β-Li3TaO4 [C2/c, No. 15], Cl_O defect, site 8f at 0.06 0.14 0.62, in the growth that favours it most by r2SCAN with HSE06 band edges (remark: further charges may be stable) => formation energy in the +1 charge state with the Fermi level at the valence band maximum -2.31 eV, formation energy in the 0 charge state with the Fermi level at the valence band maximum 2.18 eV, formation energy in the -1 charge state with the Fermi level at the valence band maximum 7.55 eV
Ta2Zn [Fmmm, No. 69] by LDA => electronic DOS in a window of about ±0.2 eV centered on the Fermi energy 0.818 states/eV per atom, average v_F 4.441 10⁵ m/s
Ba2Zn [I4/mmm, No. 139] by r2SCAN => critical temperature T_c (Coulomb pseudopotential μ* = 0.10) 0.92 K, critical temperature T_c (Coulomb pseudopotential μ* = 0.16) 0.26 K
Th2TiO6 [C2/c], O vacancy by the study of a defect (r2SCAN, against HSE06's band edges) => defect formation energy at mid-gap under the most favorable growth conditions 0.04 eV
Sr2Ir2O7 [Fd-3m, No. 227] by r2SCAN => volume 12.9 Å3/atom
Ca3VN3 [Cmcm, No. 63] by r2SCAN => static dielectric constant 17.6
SrSb5 [C2/m, No. 12] by r2SCAN+rVV10 => volume-normalized absorption cross section of a small nanosphere in water (400–700 nm) 12 μm²/μm³, volume-normalized absorption cross section of a small nanosphere in water (700–1350 nm) 3.3 μm²/μm³
InSiP [R3m, No. 160] by PBEsol on HSE06 bands + SOC => electron mobility (directional average, 300 K) 111.7 cm2/V·s, electron mobility perpendicular to the c axis at room temperature 159.9 cm2/V·s, c-axis electron mobility at room temperature 15.40 cm2/V·s, Tr(μ_h)/3 at room temperature 260.9 cm2/V·s, μ_h in the basal plane at room temperature 304.4 cm2/V·s, 300 K hole mobility along the crystallographic c axis 174.0 cm2/V·s
PbBiVO5 [C2/m, No. 12] by r2SCAN => modulus of hydrostatic compression 60.2 GPa
Fe4Rh2Ir3 [C2/m, No. 12] by r2SCAN => Drude plasma energy ħΩ_p 2.86 eV, rms Fermi velocity ⟨v_F²⟩^(1/2) 2.66 ×10⁵ m/s, interconnect figure of merit ρλ 17.1 ×10⁻¹⁶ Ω m², minimum unscreened plasma frequency 2.33 eV, ħω_p (max) 3.25 eV, electrical resistivity times electron mean free path (ρ·λ) for transport along the best axis 13.1 ×10⁻¹⁶ Ω m²
rhombohedral GeSb2Te4(0001) on a monoclinic Lu2Si2O7(010) substrate by r2SCAN+rVV10 with HSE06 band edges => valence band lineup (GeSb2Te4 measured from Lu2Si2O7) 2.26 eV
La2O3, K migration by the interstitial mechanism, hexagonal, charge +1 by RPA+ on r2SCAN's orbitals (remark: this method missed its lab check) => activation energy for migration in the (0 0 1) plane 1.32 eV
Sc2PdSi2 [P4/mbm, No. 127], (100) facet, 6.3 Å film by HSE06 (remark: doubtful: it includes the strain energy of another functional's geometry) => surface energy γ 1.74 J m⁻²
CsGa(SeO4)2 [P-3, No. 147] by r2SCAN => volume 16.3 Å3/atom
Ag2TiO3 [C2/c] by HSEsol => enthalpy of formation -1.65 eV atom⁻¹
schiavinatoite (NbBO4) by r2SCAN => Debye velocity v_D 6.04 km s⁻¹, longitudinal sound velocity along the fastest direction 11.04 km s⁻¹, speed of the slowest acoustic mode in its slowest direction 4.11 km s⁻¹, polycrystalline specific acoustic impedance ρv_L 50.6 MRayl, Cahill–Watson–Pohl κ_L,min at room temperature 1.71 W/m·K
Ca2Pd4SnSb3 [P-4m2, No. 115] by r2SCAN => interband part of Im ε(ω) at a photon energy of 0.5 eV 60, interband part of Im ε(ω) at a photon energy of 0.75 eV 32, interband part of Im ε(ω) at a photon energy of 1 eV 26, interband part of Im ε(ω) at a photon energy of 1.25 eV 22, interband part of Im ε(ω) at a photon energy of 1.5 eV 15, interband part of Im ε(ω) at a photon energy of 2 eV 7.3
CoSi3P3 [P21], electrons by HSE06 + SOC => maximum PF/τ at room temperature 20 ×10¹⁰ W/(m K² s), maximum PF/τ at 600 K 43 ×10¹⁰ W/(m K² s), maximum PF/τ at 900 K 56 ×10¹⁰ W/(m K² s)
alpha-quartz SiO2, O_i-C_Si by r2SCAN => binding energy of the complex (C_Si^{0} + O_i^{+} -> (C_Si–O_i)^{+}, positive if bound) 1.82 eV, binding energy of the complex (C_Si^{0} + O_i^{0} -> (C_Si–O_i)^{0}, positive if bound) 1.16 eV
Ni by Meep, on r2SCAN => wire-grid polarizer extinction ratio at 193 nm 16.9 dB, pass-axis transmittance of the wire grid at 193 nm 30 %
Hf4Zn2CN [P-3m1, No. 164] by r2SCAN => Hf-5d N(E_F) per eV per Hf atom 0.65, Zn-3d N(E_F) per eV per Zn atom 0.021, C-2p N(E_F) per eV per C atom 0.10, N-2p N(E_F) per eV per N atom 0.089
La2CoGa6 [Fm-3m], (110) surface, ending in 2 Ga over La2CoGa2 by r2SCAN => magnetization integrated within the sphere around each topmost Co atom 1.64 μ_B
Zr2Co21B6 [Fm-3m, No. 225], (110) facet by r2SCAN => surface energy γ 2.66 J m⁻²
glassy silicon oxynitride (N/(N+O) = 0.69) by r2SCAN+rVV10 (remark: a learned potential made the glass; this method failed its lab check; its conductivities tend to be low) => thermal conductivity (Allen-Feldman, 300 K) 1.23 W/m·K, thermal diffusivity D at room temperature 0.623 mm²/s